DFT results

compound  symmetry  experiment  theory  position of the strongest infrared absorption band [cm^-1]  IR intensity of the most intense mode [km/mol]  total infrared absorption intensity [km/mol]  highest polar LO phonon frequency [cm^-1]
Sr2NbWN5  Cmc21  -  r2SCAN  702  2511  12068  951
chalcocyanite (copper sulphate)  -  -  r2SCAN and HSE06  1180  972  4401  1294
bixbyite aluminium oxide  -  -  r2SCAN  551  2138  3976  886
Ca5As3F  I4/mcm  -  r2SCAN  76  574  3774  365
CoPS (cobalt phosphosulfide)  Pca21  -  r2SCAN  399  324  1279  497
InF3 (indium(III) fluoride)  Pm-3m  -  r2SCAN  549  720  1007  628
maricite NaNiPO4  Pnma  -  r2SCAN+U and HSE06  1078  751  4219  1165
Pd2AuF6  C2/m  -  r2SCAN+rVV10 and HSE06  517  977  1855  598
chalcopyrite InGaP2  I-42d  Ga0.5In0.5P (R3m): zone-centre LO phonon 360 cm⁻¹ (film, InP-like LO mode, spontaneously ordered alloy, approximate, Raman scattering)  r2SCAN  331  507  1460  385
Bi2Ti2O7 (bismuth pyrotitanate)  C2/m  -  r2SCAN  630  4177  15324  871
MgSeO4  Pnma  -  r2SCAN  815  468  2888  990
SiPN3  P21  -  r2SCAN  1328  1583  7251  1485
LiY(CN2)2  Pbcn  -  r2SCAN  2086  7300  10845  2251
Sc3MoO6  R-3  -  r2SCAN+U and HSE06  417  1903  9773  724
TiV3O8  Cc  -  r2SCAN+U and HSE06  520  3504  19227  981
WMo2S6  P-6m2  -  r2SCAN+rVV10 and r2SCAN  385  76.5  92.6  472
columbite-type stannic oxide  -  -  r2SCAN  519  446  2280  735
Ba2V(BO3)2  C2/m  -  r2SCAN+U and HSE06  1218  2904  8497  1339
SrV3O7  Pmmn  -  PBEsol+U  548  2225  7091  1048
NiMnSc2O6  P21/c  -  r2SCAN+U and HSE06  456  1487  9997  760
Zn2SiS4  I-42m  -  r2SCAN  527  859  2485  557
InGaAsP  R3m  -  r2SCAN+rVV10 and r2SCAN  302  600  1183  342
Zr2(AsO4)2(SO4)  Cc  -  r2SCAN  839  2075  19262  1216
CaSi(PO4)2  C2/m  -  r2SCAN  976  1836  9918  1269